With PET-OMAD-S (machine-learned potential), we obtain for monoclinic Ga₂B₂AsBi₃ (C2, No. 5) an enthalpy of formation of 0.36 eV atom⁻¹.

With r2SCAN+U, we obtain for hexagonal Fe₃In₂GaO₉ (P6₃/mcm, No. 193) a bulk elastic modulus of 192 GPa.

Calculations on Zn2Ni9O13 (C2/m) with r2SCAN+U yield a Vzz(Zn) of 5.91 ×10²¹ V/m², an electric field gradient asymmetry η at the zinc nucleus of 0.40, a Zn quadrupolar coupling magnitude of 17.4 MHz and a highest zero-field quadrupole resonance frequency of the Zn nuclei of 5.08 MHz.

With r2SCAN + SOC, we obtain for monoclinic V₅Se₂S₆ (C2/m, No. 12) a magnetic polarization J (spin only) of 0.44 T.

With r²SCAN, we obtain for orthorhombic Ru₆ZnSi₅ (Immm, No. 71) an average QTAIM atomic volume of Ru of 15.3 Å³, an average QTAIM atomic volume of Zn of 9.5 Å³ and an average QTAIM atomic volume of Si of 9.7 Å³.

Calculations on the (010) surface of orthorhombic Zr₃InN (Cmcm, No. 63) (terminated by half a plane of In, with 2 Zr beneath) with r²SCAN yield a surface energy σ of 1.82 J/m^2.

Calculations on an aluminum atom occupying a tin lattice site in rhombohedral CdSnF₆ (R3̄, No. 148) with r2SCAN with HSE06 band edges (remark: further charges may be stable) yield an unpaired electron count at charge 0 of 1 and an unpaired electron count at charge -1 of 0.00.

With r²SCAN, we obtain for La5Pt3 (P63/mcm) an unscreened Drude plasma energy of 2.44 eV, a minimum unscreened plasma energy over polarizations of 2.36 eV, a ħω of the lowest plasmon of 11.24 eV, a plasmonic quality factor −ε1/ε2 at 633 nm of 0.83, a total solar absorptance of an opaque surface of 35 % and a T_lum (film thickness 10 nm) of 35 %.

With HSE, we obtain for AlTiW2O8 (P-1) a calculated direct band gap of 1.35 eV.

Calculations on tetragonal Ti₃NiRh₂ (P4/mmm, No. 123) with r²SCAN yield an elastic stiffness constant C11 of 248 GPa, an elastic stiffness constant C12 of 157 GPa, an elastic stiffness constant C13 of 176 GPa, an elastic stiffness constant C33 of 240 GPa, an elastic stiffness constant C44 of 51.7 GPa and an elastic stiffness constant C66 of 55.4 GPa.

Calculations on hexagonal NbAu₂ (P6/mmm, No. 191) (at 12 GPa) with r²SCAN yield a frequency of the lowest Γ-point optical mode (negative values denote imaginary frequencies) of 59.59 1/cm.

Calculations on Hg2TeS (P-4m2) with r2SCAN+rVV10 yield a S 3p PDOS per atom integrated over occupied states of 5.0 and a centre of gravity of the occupied S 3p states with respect to the Fermi energy of -3.05 eV.

With LDA, we obtain for the (010) surface of Ca2Ni (Pnma) (9.9 Å film) a near-Fermi-level density of states (DOS, window half-width ≈ 0.2 eV) of 0.880 states/eV per atom.

With r2SCAN with HSE06 band edges, we obtain for a vanadium atom occupying a calcium lattice site in tetragonal CaB₂C₂ (I4/mcm, No. 140) a zero-phonon line (ZPL) for electron capture at q = +1 of 0.54 eV, a Franck-Condon shift dFC for capture of an electron by a center of charge +1 of 0.44 eV, a mean phonon energy of the q → q − 1 electron-capture transition with q = +1 of 40 meV, a Huang–Rhys factor S (lower bound, electron capture, q = +1) of 11.0 and a classical barrier for nonradiative electron capture in the +1 charge state of 0.01 eV.

Calculations on monoclinic La₄Al₄SeS (C2/m, No. 12) with GGA-PBEsol yield an atomic volume of 25.2 Å3/atom.

With r²SCAN, we obtain for KCaCuH4 (P21/m) a b-axis electron effective mass of 0.69 m₀, an effective mass of electrons along the ab-plane normal of 0.71 m₀ and a me* along a of 0.81 m₀.

With r²SCAN, we obtain for trigonal SrLa₄Ti₄O₁₅ (P3̄c1, No. 165) (remark: without LO-TO splitting) a top zone-centre optical mode of 784 1/cm.

With r²SCAN, we obtain for tetragonal Cu₂InGaTe₄ (I4̄2m, No. 121) (+1.5% biaxial strain in the (001) plane) a strain perpendicular to the (001) plane of -1.729 %.

Calculations on triclinic Ba₂Au₄Sn₂SeS₅Te₂ (P1, No. 1) with HLE16 yield a hole effective mass mh* harmonically averaged over directions of 0.767 m₀.

With r2SCAN+rVV10, we obtain for monoclinic ordered Sr₀.₂Ca₀.₈Se (C2/m, No. 12) an rms displacement of Se along the a axis at 298 K of 0.090 Å, a Se rms displacement from equilibrium along b, ⟨u_b²⟩^(1/2), at 298 K of 0.090 Å and a square root of the c-axis mean-square displacement (MSD) of Se at 298 K of 0.090 Å.

With r²SCAN, we obtain for cubic SrCaAgSn (F4̄3m, No. 216) a real permittivity ε′ at 633 nm of -2.6 and an imaginary part of the dielectric constant at a wavelength of 633 nm of 17.

Calculations on cubic MgAl₃ (Pm3̄m, No. 221) with r²SCAN yield an elastic stiffness constant C11 of 124 GPa, an elastic stiffness constant C12 of 50.6 GPa and an elastic stiffness constant C44 of 48.7 GPa.

With r²SCAN, we obtain for tetragonal BaGa₄Sb₂O₁₂ (I4/m, No. 87) (at 600 K) a κ_lat (a axis) of 2.6 W/m·K, a κph ∥ b of 2.6 W/m·K and a lattice thermal conductivity along the c axis of 3.9 W/m·K.

Calculations on orthorhombic Ca₂Co₂Rh₂IrB₄ (Fmmm, No. 69) with r²SCAN yield a Co quadrupolar coupling magnitude of 24.1 MHz, a highest zero-field quadrupole resonance frequency of the Co nuclei of 5.06 MHz, a Vzz(Rh) of 12.7 ×10²¹ V/m², an electric field gradient asymmetry η at the rhodium nucleus of 0.51, a Vzz(B) of 0.81 ×10²¹ V/m² and an electric field gradient asymmetry η at the boron nucleus of 0.64.